Computed values

Ru3Rh (P-6m2, no. 187) / r²SCAN / average Bader volume of Ru: 13.4 Å^3 / average Bader volume of Rh: 14.0 Å^3
K2CmF7 (C2/c, no. 15) / r²SCAN / average Bader volume of K: 18.8 Å^3 / mean Bader volume per curium atom: 13.0 Å^3 / average Bader volume of F: 13.9 Å^3
Ni2PdSn (Fm-3m) / r²SCAN / average Bader volume of Ni: 11.7 Å^3 / average Bader volume of Pd: 15.8 Å^3 / average Bader volume of Sn: 15.8 Å^3
Ti4VN5 (C2/m, no. 12) / r²SCAN / average Bader volume of Ti: 7.6 Å^3 / average Bader volume of V: 8.1 Å^3 / average Bader volume of N: 11.1 Å^3
Sr3Ga2TaO9 (P-3m1, no. 164) / r²SCAN / average Bader volume of Sr: 15.7 Å^3 / average Bader volume of Ga: 6.6 Å^3 / average Bader volume of Ta: 8.6 Å^3 / average Bader volume of O: 12.6 Å^3
Hf2AuC (P63/mmc, no. 194) / r²SCAN / average Bader volume of Hf: 13.0 Å^3 / average Bader volume of Au: 25.6 Å^3 / average Bader volume of C: 14.0 Å^3
Na2CrHf2S6 (C2/m, no. 12) / r²SCAN / average Bader volume of Na: 9.3 Å^3 / average Bader volume of Cr: 11.3 Å^3 / average Bader volume of Hf: 12.1 Å^3 / average Bader volume of S: 29.9 Å^3
UV2Se6 (C2/m, no. 12) / r2SCAN+rVV10 / average Bader volume of U: 19.2 Å^3 / average Bader volume of V: 10.4 Å^3 / average Bader volume of Se: 30.0 Å^3
K2PaNpO6 (Fm-3m, no. 225) / r²SCAN / average Bader volume of K: 18.5 Å^3 / average Bader volume of Pa: 15.6 Å^3 / average Bader volume of Np: 15.0 Å^3 / average Bader volume of O: 15.5 Å^3
LaAg2Zn3 (Cmcm, no. 63) / r²SCAN / average Bader volume of La: 24.5 Å^3 / average Bader volume of Ag: 20.8 Å^3 / average Bader volume of Zn: 17.2 Å^3
Na2NiSeS (Cmc21, no. 36) / r²SCAN / average Bader volume of Na: 9.7 Å^3 / average Bader volume of Ni: 16.1 Å^3 / average Bader volume of Se: 33.5 Å^3 / average Bader volume of S: 30.3 Å^3
Sn6Te5Se (C2/m, no. 12) / r2SCAN+rVV10 / average Bader volume of Sn: 25.5 Å^3 / average Bader volume of Te: 37.2 Å^3 / average Bader volume of Se: 31.4 Å^3
CsRb2TlBr4 (P2/m, no. 10) / r2SCAN+rVV10 / average Bader volume of Cs: 39.1 Å^3 / average Bader volume of Rb: 29.7 Å^3 / average Bader volume of Tl: 35.6 Å^3 / average Bader volume of Br: 46.5 Å^3
MnAu3 (Pmmn) / r²SCAN / average Bader volume of Mn: 11.1 Å^3 / average Bader volume of Au: 18.9 Å^3
C10H12CuN6S2 (P21/c, no. 14) / r2SCAN+rVV10 / average Bader volume of Cu: 11.0 Å^3 / average Bader volume of C: 10.1 Å^3 / average Bader volume of N: 13.6 Å^3 / average Bader volume of H: 6.0 Å^3 / average Bader volume of S: 31.6 Å^3
RbV3O8 (P21/m, no. 11) / r²SCAN / average Bader volume of Rb: 26.8 Å^3 / average Bader volume of V: 6.8 Å^3 / average Bader volume of O: 14.9 Å^3
LiLaW2O8 (P-1, no. 2) / r²SCAN / average Bader volume of Li: 3.6 Å^3 / average Bader volume of La: 18.0 Å^3 / average Bader volume of W: 9.1 Å^3 / average Bader volume of O: 15.1 Å^3
CeOCl (P4/nmm) / r2SCAN+U / average Bader volume of Ce: 18.3 Å^3 / average Bader volume of O: 12.6 Å^3 / average Bader volume of Cl: 26.4 Å^3
BaGa4Sb2O12 (I4/m, no. 87) / r²SCAN / average Bader volume of Ba: 25.8 Å^3 / average Bader volume of Ga: 7.0 Å^3 / average Bader volume of Sb: 8.9 Å^3 / average Bader volume of O: 13.0 Å^3
Ti4RuIr3 (Fmmm, no. 69) / r²SCAN / average Bader volume of Ti: 8.9 Å^3 / average Bader volume of Ru: 18.7 Å^3 / average Bader volume of Ir: 21.2 Å^3
Zr2Cu2P3 (C2/m, no. 12) / r²SCAN / average Bader volume of Zr: 13.5 Å^3 / average Bader volume of Cu: 12.0 Å^3 / average Bader volume of P: 20.1 Å^3
BaRhZn3 (Imma) / r²SCAN / average Bader volume of Ba: 27.8 Å^3 / average Bader volume of Rh: 23.9 Å^3 / average Bader volume of Zn: 20.0 Å^3
K2Na2Sm4Nb2O13 (C2/c, no. 15) / r²SCAN / average Bader volume of K: 19.3 Å^3 / average Bader volume of Na: 8.1 Å^3 / average Bader volume of Sm: 15.6 Å^3 / average Bader volume of Nb: 10.2 Å^3 / average Bader volume of O: 15.9 Å^3
Mn2Fe (I4/mmm, no. 139) / r²SCAN / average Bader volume of Mn: 12.7 Å^3 / average Bader volume of Fe: 13.6 Å^3